First-principles data

VTa2N3 in P-62m
functional: DFT-r2SCAN
density of states within about 0.2 eV of the Fermi energy: 0.177 states/eV per atom
Voigt–Reuss–Hill shear modulus: 190.8 GPa
isotropic Young's modulus in the Voigt–Reuss–Hill (VRH) scheme: 478.8 GPa
elastic stiffness constant C11: 556.0 GPa
elastic stiffness constant C12: 228.9 GPa
elastic stiffness constant C13: 164.6 GPa

CrGaF6 in R-3
functional: DFT (HSE06)
Eg (HSE06 starting point for G₀W₀): 5.31 eV

hexagonal GaInO3, +1.6% [0001] uniaxial strain, lateral dimensions fixed
functional: DFT-PBEsol
lowest optical phonon frequency at Γ (imaginary shown as negative): 80.71 cm-1

Pd3CuK2O6 in R-3m
functional: DFT-r2SCAN
crystallographic density Dx: 4.82 g/cc
decomposition energy (negative if stable): 16 meV per atom
E_coh per atom: 3.85 eV/atom
DOS at the Fermi level: 0.15 per eV per atom

Fe2BaO4 in C2/c
functional: DFT-r2SCAN
enthalpy of formation: -2.09 eV/atom

ThPb3 in Pm-3m
functional: r²SCAN with the coupling to phonons
γ (r2SCAN): 15.11 mJ/(mol K²)

hcp Li in P6_3/mmc, +3% [0001] uniaxial strain, lateral dimensions fixed
functional: DFT-r2SCAN
calculated Eg: 0.00 eV
lab value: unstrained Li (phase not stated): band gap = 0 eV (a metal, no gap)

POF3 in P-3m1
functional: r²SCAN+D4
enthalpy of formation: -2.66 eV/atom

Sr(SCN)2 in C2/m
functional: r²SCAN+rVV10
εs: 7.0

ordered RuGe0.25Si0.75 in R3, +3% isotropic strain within the (0001) plane
functional: DFT-HSE06
remark: doubtful
calculated Eg: 0.57 eV

Eu2CaCl2F4 in I4/mmm
functional: DFT-r2SCAN
net magnetic moment μ: 1.56 μB per atom

beta-ZnNi in Pm-3m
functional: DFT-r2SCAN
enthalpy of formation: -0.24 eV/atom

NbZr2O2N3 in Cmcm
functional: DFT-r2SCAN
net magnetic moment μ: 0.00 μB per atom

Al3LaS6 in R3
functional: DFT-r2SCAN
calculated Eg: 2.61 eV

PdSrS2 in Cmcm
functional: r²SCAN+rVV10
mean atomic volume: 23.0 Å³/atom

MgCaO2 in R-3m
functional: rSCAN
calculated direct gap Eg,dir: 5.241 eV